Computed values

When MgNi2RhC (space group P4/mmm) is calculated with r²SCAN, the Bader volume averaged over Mg sites is 5.4 Å³, the Bader volume averaged over Ni sites is 13.1 Å³, the Bader volume averaged over Rh sites is 18.6 Å³ and the Bader volume averaged over C sites is 8.0 Å³. When RhPt4 (space group R-3m) is calculated with r²SCAN, the Bader volume averaged over Rh sites is 13.7 Å³ and the Bader volume averaged over Pt sites is 15.4 Å³. When Hf2Pt9Au (space group P4/mmm) is calculated with r²SCAN, the Bader volume averaged over Hf sites is 11.2 Å³, the Bader volume averaged over Pt sites is 17.0 Å³ and the Bader volume averaged over Au sites is 16.3 Å³. When RbClO4 (space group Pnma) is calculated with r²SCAN, the Bader volume averaged over Rb sites is 25.7 Å³, the Bader volume averaged over Cl sites is 5.4 Å³ and the Bader volume averaged over O sites is 17.0 Å³. We ran r²SCAN+rVV10 on RbIn4Br5 (space group I4/m) and found that its Bader volume averaged over Rb sites is 28.4 Å³, its Bader volume averaged over In sites is 32.1 Å³ and its Bader volume averaged over Br sites is 40.9 Å³. We ran r²SCAN on ScNbMo14 (space group Cmmm) and found that its Bader volume averaged over Sc sites is 9.7 Å³, its Bader volume averaged over Nb sites is 15.0 Å³ and its Bader volume averaged over Mo sites is 16.5 Å³. When half-Heusler VCoSb is calculated with r²SCAN, the Bader volume averaged over V sites is 11.4 Å³, the Bader volume averaged over Co sites is 14.5 Å³ and the Bader volume averaged over Sb sites is 23.1 Å³. We ran r²SCAN on Ba2Pt3AuZn4 (space group P-4m2) and found that its Bader volume averaged over Ba sites is 24.4 Å³, its Bader volume averaged over Pt sites is 26.9 Å³, its Bader volume averaged over Au sites is 23.9 Å³ and its Bader volume averaged over Zn sites is 14.6 Å³. We ran r²SCAN on BaSr6Ca (space group Pm-3) and found that its Bader volume averaged over Ba sites is 61.4 Å³, its Bader volume averaged over Sr sites is 51.6 Å³ and its Bader volume averaged over Ca sites is 77.4 Å³. When HfTi3C2S2 (space group P3m1) is calculated with r²SCAN, the Bader volume averaged over Hf sites is 11.8 Å³, the Bader volume averaged over Ti sites is 8.8 Å³, the Bader volume averaged over C sites is 13.8 Å³ and the Bader volume averaged over S sites is 19.5 Å³. We ran r²SCAN+rVV10 on CsTl2Br4 (space group Cmcm) and found that its Bader volume averaged over Cs sites is 39.2 Å³, its Bader volume averaged over Tl sites is 28.1 Å³ and its Bader volume averaged over Br sites is 39.5 Å³. When Sc2IrPd3Sn4 (space group P-4m2) is calculated with r²SCAN, the Bader volume averaged over Sc sites is 13.7 Å³, the Bader volume averaged over Pd sites is 23.3 Å³, the Bader volume averaged over Ir sites is 23.3 Å³ and the Bader volume averaged over Sn sites is 21.7 Å³. We ran r²SCAN on Fr2NaCdF6 (space group Fm-3m) and found that its Bader volume averaged over Fr sites is 35.1 Å³, its Bader volume averaged over Na sites is 8.6 Å³, its Bader volume averaged over Cd sites is 12.7 Å³ and its Bader volume averaged over F sites is 15.5 Å³. When Mg6Sb2N (space group Fm-3m) is calculated with r²SCAN, the Bader volume averaged over Mg sites is 9.0 Å³, the Bader volume averaged over Sb sites is 49.6 Å³ and the Bader volume averaged over N sites is 21.0 Å³. When CoGeS (space group P21) is calculated with r²SCAN, the Bader volume averaged over Co sites is 10.7 Å³, the Bader volume averaged over Ge sites is 15.4 Å³ and the Bader volume averaged over S sites is 16.8 Å³. When CaPd2InGa (space group P4/nmm) is calculated with r²SCAN, the Bader volume averaged over Ca sites is 14.6 Å³, the Bader volume averaged over Pd sites is 24.2 Å³, the Bader volume averaged over In sites is 22.1 Å³ and the Bader volume averaged over Ga sites is 16.8 Å³.